DFT results

C16H11BrO (P21/c)
functional: r2SCAN+D3(BJ)
unit cell volume: 1191 Å³
number of atoms in the cell: 116

Fe3Mn2Si3 (Cmcm, No. 63)
functional: r2SCAN
unit cell volume: 380.8 Å³
number of formula units Z: 4

In3RhCa3Ge2 (P-62m, No. 189)
functional: r2SCAN+D3(BJ)
unit cell volume (Z = 1): 201.0 Å³
volume per atom: 22.34 Å³

TiHfSrBaO6 (P4_2/mmc, No. 131)
functional: PBE
unit cell volume: 272.0 Å³
number of atoms in the cell: 20